## cubic HfMnCo₂ (Fm3̄m)
r²SCAN results
calculated band-gap energy: 0.00 eV

## NbAs(101) [I4₁md] on top of MoTe₂(001) [P2₁/m]
r2SCAN+rVV10 results
W_sep: 1.02 J m-2
shortest interatomic distance across the interface: 2.71 Å
Φ(NbAs) − Φ(MoTe₂): -0.287 eV

## rhombohedral Ba₃ZnO₄ (R3̄c), temperature: 300 K
r²SCAN results
frequency ω at which the normalized cumulative κ_L of 100 nm grains reaches 50%: 53 cm⁻¹
frequency ω at which the normalized cumulative κ_L of 100 nm grains reaches 90%: 192 cm⁻¹

## glassy Al₀.₅₆Si₀.₄₄O₀.₇₉N₀.₆₂
r2SCAN+rVV10 results
remark: a learned potential made the glass; this method failed its lab check; its conductivities tend to be low
100 K thermal conductivity by the Allen-Feldman (AF) method: 0.510 W/m·K
150 K thermal conductivity by the Allen-Feldman (AF) method: 0.812 W/m·K
200 K thermal conductivity by the Allen-Feldman (AF) method: 1.04 W/m·K
250 K thermal conductivity by the Allen-Feldman (AF) method: 1.22 W/m·K
400 K thermal conductivity by the Allen-Feldman (AF) method: 1.51 W/m·K
500 K thermal conductivity by the Allen-Feldman (AF) method: 1.61 W/m·K

## hexagonal Hf₆CoBi₂ (P6̄2m)
r²SCAN results
cell volume per atom: 21.2 Å3/atom

## tetragonal ZrOTe (P4/nmm)
derived from AMSET without the carriers' screening of phonons (r2SCAN's bands fitted to HSE06's, with spin-orbit coupling), and from the phonons' Boltzmann equation (r2SCAN+rVV10) results
dimensionless figure of merit at 900 K, optimized over hole concentration, with the phonon thermal conductivity scaled from 300 K: 0.53

## Cu2SeCl2 (C2/c)
r²SCAN results
imaginary part of the interband dielectric function at 0.5 eV: 19
imaginary part of the interband dielectric function at 0.75 eV: 28
imaginary part of the interband dielectric function at 1 eV: 13
imaginary part of the interband dielectric function at 1.25 eV: 11
imaginary part of the interband dielectric function at 1.5 eV: 8.0
imaginary part of the interband dielectric function at 2 eV: 5.3

## monoclinic PbSnSSe (Cm), (010) facet, 8.5 Å thick film
LDA results
surface ionization potential: 5.21 eV

## AlTaO4 (P21/c)
r²SCAN results
elastic tensor component C46: -34.5 GPa

## tetragonal Ta₃Fe₂ (P4/mmm)
r²SCAN results
lightness in the CIE L*a*b* color space: 78
color coordinate a*: 0.00
color parameter b*: 0.00
C*_ab: 0.00

## α-La₂S₃, V_{S} center, direct coordinates 0.37 0.25 0.57, Wyckoff symbol 4c
DD-RSH-CAM results
remark: further charges may be stable
double donor level (2+/1+) above E_v: 1.84 eV
double donor level (2+/1+) below E_c: 0.08 eV
donor level (1+/0) above E_v: 1.90 eV
donor level (1+/0) below E_c: 0.02 eV

## quaternary Heusler MnCoNiSn
r2SCAN + spin-orbit coupling results
orbital moment of Mn for a-axis magnetisation: 0.013 μB
orbital moment of Co for a-axis magnetisation: 0.052 μB
orbital moment of Ni for a-axis magnetisation: 0.033 μB

## tetragonal Ba₂Au₄Zn₃Al (P4̄m2)
r²SCAN results
abs(C_Q) for Al: 0.392 MHz
highest NQR transition frequency for Al: 0.118 MHz

## glassy SiO₂–Al₂O₃–TiO₂ (74 mol% SiO₂, 15.6 mol% Al₂O₃, 10.4 mol% TiO₂)
r2SCAN+rVV10 results
remark: a learned potential made the glass
harmonic lattice specific heat C_V at 100 K: 0.262 J g⁻¹ K⁻¹
harmonic lattice specific heat C_V at 150 K: 0.415 J g⁻¹ K⁻¹
harmonic lattice specific heat C_V at 200 K: 0.543 J g⁻¹ K⁻¹
harmonic lattice specific heat C_V at 250 K: 0.650 J g⁻¹ K⁻¹
harmonic lattice specific heat C_V at 300 K: 0.739 J g⁻¹ K⁻¹
harmonic lattice specific heat C_V at 400 K: 0.872 J g⁻¹ K⁻¹

## orthorhombic Ta₄W₃Ru (Pmmm)
r²SCAN results
cell volume per atom: 16.5 Å3/atom

## hexagonal Rh₆In₃Sn₂B₂ (P6̄2m)
r²SCAN results
D(E_F) with spin-orbit interaction: 0.28 per eV per atom